Computed values

- LaNi2B2 (I4/mmm): r²SCAN total magnetic moment 0.00 μB per formula unit
- Hg2 Nb2 O6 Se1 (Fd-3m): r²SCAN net moment per formula unit 0.00 μB
- iron palladium (FePd) (Pm-3m): PBE (remark: not the ground state) magnetic moment 3.43 μB per formula unit
- Ca1 Se8 V4 (F-43m): r²SCAN magnetic moment 6.00 μB per formula unit
- Ga2 Ge1 Te1 (Pmc2_1): r²SCAN+rVV10 total spin moment 0.00 μB per formula unit
- Cu1 F6 Pb1 (P3): PBEsol magnetic moment 0.23 μB per formula unit
- Co4Pd (Immm): r²SCAN (remark: another spin order may be lower) magnetic moment 7.92 μB/formula unit
- As2 Mn3 (P-3m1): r²SCAN magnetic moment 0.00 μB per formula unit
- Ti2AuAg3 (P4mm): AM05 (remark: another spin order may be lower) net magnetic moment per f.u. 0.82 μB
- Ag1 Gd1 S2 (I4_1md): LDA+U (remark: other calculations of this phase find no net moment) net moment 7.0 μB/formula unit
- Ba1 Ge2 Mg4 (P4_2/mnm): PBEsol total spin moment 0.00 μB/formula unit
- cupric selenite (CuSeO3) (P-1): r²SCAN+D4 (remark: not the ground state) total magnetic moment 1.0 μB per formula unit